Formula & Symmetry & Theory & Result \\
\hline
orthorhombic Al₂GaN₃ & Imm2 & DFT (LDA) & unit-cell volume 126.7 Å³; number of atoms in the cell 12; volume per atom 10.55 Å³ \\
cubic AlGeLi & F4̄3m & DFT (r2SCAN) & unit-cell volume (Z = 4) 212.6 Å³ \\
tetragonal AgAlCd₂Se₄ & I4̄2m & hybrid DFT (HSE06) & unit-cell volume (Z = 2) 430.1 Å³ \\
monoclinic Cl₆CuPd₂ & C2/m & r2SCAN+rVV10 & unit-cell volume (18 atoms) 412.6 Å³ \\
rhombohedral LaO₆Sr₂Ta & R3̄ & DFT-PBEsol & unit-cell volume (hexagonal axes) 451.2 Å³; number of formula units Z 3; volume per atom 15.04 Å³ \\
MgCdZn2O4 & Amm2 & SevenNet-0 (machine-learned potential) & unit-cell volume 224.8 Å³; number of atoms in the cell 16 \\
Li2GaCrO4 & P2/c & r2SCAN+U & unit-cell volume (Z = 2) 140.5 Å³; volume per atom 8.780 Å³ \\
hexagonal Ag₂BaNi₃ & P6/mmm & vdW-DF2 & unit-cell volume 122.4 Å³; number of formula units Z 1 \\